DFT results

With r²SCAN, we obtain for the (0 0 1) surface plane of Na₃GaB₄O₉ [P2₁/m] (GaO-terminated, with 2 O beneath) an occupied surface-state energy relative to the VBM of 1.63 eV, an offset of the empty surface band minimum below the bulk CBM of 0.38 eV and an average surface stress (fxx + fyy)/2 (positive in tension) of -0.8 N/m.